First-principles data

## La2MgNi2 (Immm)
r2SCAN results
states at the Fermi level per eV per atom of its element (La 5d): 1.08
states at the Fermi level per eV per atom of its element (La 4f): 0.099
states at the Fermi level per eV per atom of its element (Ni 3d): 0.54